1. tetragonal ZrNi2Si2 in #139, -1.5% (110) biaxial strain: PBEsol lowest optical phonon at the zone centre (negative if imaginary) 165.4 cm⁻¹
2. tetragonal TiCu4Zn3 in #123: r2SCAN permittivity at 633 nm (ε1) 2.0, permittivity at 633 nm (ε2) 18
3. Ca2Bi2O5 in P-1, electrons: r²SCAN + SOC Seebeck coefficient at 300 K (doping 1e+18 per cm³) -634 μV/K, Seebeck coefficient at 300 K (doping 1e+19 per cm³) -436 μV/K, Seebeck coefficient at 300 K (doping 1e+20 per cm³) -236 μV/K, Seebeck coefficient at 300 K (doping 1e+21 per cm³) -21 μV/K
4. monoclinic CaReO4Cl in #12: r2SCAN energy above hull 11 meV/atom, cohesive energy 5.46 eV/atom, density 3.71 g/cm³, formation energy with spin-orbit coupling -2.265 eV/atom
5. cubic Sr4Nb3MoO12 in #229: HSE06 sizes of the largest moments within atomic spheres (Mo) 1.38 μB, sizes of the largest moments within atomic spheres (Nb) 0.23 μB
6. cubic Sc2O3 in #206, V_O-mediated F_O diffusion, bixbyite, q=+3: r2SCAN (remark: The guest and the vacancy have formal charges of one sign, so they may repel, and be kept together only by the definition) migration barrier (in all three dimensions) 1.09 eV, top of the highest hop in which the guest moves 0.95 eV
7. cubic WNb in #227: r2SCAN density 13.73 g/cm³, mean distance to the nearest neighbour 2.791 Å, lattice constant a 6.446 Å, mean distance from the W site to its 8 nearest neighbours 2.791 Å
8. MnNi4 in I4/m: r²SCAN, at 300 K with vibrations volume at 300 K with vibrations by r2SCAN 11.25 Å³ per atom
9. In2SnC in P63/mmc: HSE06 lowest optical phonon at the zone centre (negative if imaginary) 32.85 cm⁻¹
10. cubic Y2O3 in #206, interstitial Be diffusion, bixbyite, q=+2: r2SCAN migration barrier (in all three dimensions) 2.00 eV
11. Cs2CuVTe3S in P-1: r2SCAN volume 36 Å³ per atom
12. orthorhombic Y6Rh5Ir in #65: r2SCAN states at Fermi level with spin-orbit coupling 0.38 per eV per atom, cohesive energy with spin-orbit coupling 5.64 eV/atom